Calculated properties

When ErHTe in #194 is calculated with PBE (remark: 4f moments left out), the net moment per formula unit is 0.00 μB.
We ran r2SCAN+U on MnPd2F6 in #12 (remark: the magnetic order is undecided) and found that its net moment per formula unit is 0.00 μB.
When CrAg8 in I4/mmm is calculated with HSE06, the net moment per formula unit is 4.61 μB.
When Fe3NO4F3 in #146 is calculated with r2SCAN, the net moment per formula unit is 0.00 μB.
When Gd2Rh6BC in #225 is calculated with PBEsol+SOC (remark: another spin order may be lower), the net moment per formula unit is 13.81 μB.
We ran r2SCAN on Fe5Sn7 in I4mm and found that its net moment per formula unit is 0.00 μB.
When Mg2TiCl6 in #162 is calculated with r2SCAN+U+rVV10, the net moment per formula unit is 0.00 μB.
We ran r2SCAN on W3Ga in P4/nmm and found that its net moment per formula unit is 0.00 μB.